Calculated properties

LuNbOs2 (P4/mmm), osmium-189 Mössbauer spectra; DFT (r2SCAN); Os isomer shift relative to a ¹⁸⁹Ir source -0.88 mm/s
Ca2Pt3CuSi4 (P-4m2); DFT (r2SCAN); electrical resistivity at 300 K 28 μΩ cm
BaMgBiF (P4/nmm); HSE06 + SOC; intrinsic conductivity normalised by the relaxation time τ at 600 K 0.00075 ×10¹⁸ per Ω m s; intrinsic conductivity normalised by the relaxation time τ at 900 K 0.023 ×10¹⁸ per Ω m s
BaGeS2 (P21/c), at 300 K; r2SCAN+rVV10; lattice thermal conductivity (kL) 0.95 W m-1 K-1; lattice thermal conductivity κl in the absence of isotopic disorder 0.96 W m-1 K-1; κL at 100 nm grain size 0.84 W m-1 K-1; lattice contribution to the thermal diffusivity 0.65 mm²/s; CV 1.45 MJ/(m³ K); Cv-weighted anharmonic phonon linewidth as % of frequency 3.3
Er4Rh7Ge6 (Im-3m); DFT (r2SCAN); absorption cross section per unit volume of a small sphere in water from 400 to 700 nm 13 μm²/μm³; absorption cross section per unit volume of a small sphere in water from 700 to 1350 nm 4.1 μm²/μm³
FeCr2SeS3 (Cm), at 300 K; DFT (r2SCAN); lattice thermal conductivity (kL) 3.1 W m-1 K-1; lattice thermal conductivity κl in the absence of isotopic disorder 3.1 W m-1 K-1; κL at 100 nm grain size 2.3 W m-1 K-1; lattice contribution to the thermal diffusivity 1.5 mm²/s; CV 2.13 MJ/(m³ K); Cv-weighted anharmonic phonon linewidth as % of frequency 2.1
CaMg2Ga2 (C2/m); DFT (r2SCAN); R(450 nm) 62 %; R(550 nm) 60 %; R(633 nm) 57 %; R(650 nm) 55 %
SrV4S7 (P21/c); DFT (r2SCAN); mean net atomic charge of Sr from Bader analysis 1.63 e; mean net atomic charge of V from Bader analysis 1.50 e; mean net atomic charge of S from Bader analysis -1.09 e
GeO (Pca21); r2SCAN and r2SCAN+rVV10 (remark: signs depend on the cell's orientation); Pockels coefficient r23 -2.42 pm/V; Pockels coefficient r33 -1.13 pm/V; Pockels coefficient r42 -0.77 pm/V; Pockels coefficient r13 -0.26 pm/V; Pockels coefficient r51 -0.18 pm/V
Mg6HfS8 (Fm-3m), holes; HSE06 + SOC; Seebeck coefficient (1e+18 cm⁻³ doping, 600 K) 707 μV/K; Seebeck coefficient (1e+19 cm⁻³ doping, 600 K) 509 μV/K; Seebeck coefficient (1e+20 cm⁻³ doping, 600 K) 314 μV/K; Seebeck coefficient (1e+21 cm⁻³ doping, 600 K) 141 μV/K
CuGeSe3 (P21/m); r2SCAN+rVV10; unscreened Drude plasma energy 2.95 eV; smallest principal value of unscreened ħω_p 0.34 eV; lowest plasmon energy 1.12 eV; onset of interband transitions 1.08 eV; transparency bandwidth above the plasmon resonance 0.00 eV; fraction of incident sunlight absorbed by an opaque specimen 66 %
Co2B (I4/mcm), dilute W impurity; DFT (r2SCAN) (remark: it replaces Co; with a chemical potential of 0.0 eV for the replaced atom); enthalpy of solution from the pure element 0.80 eV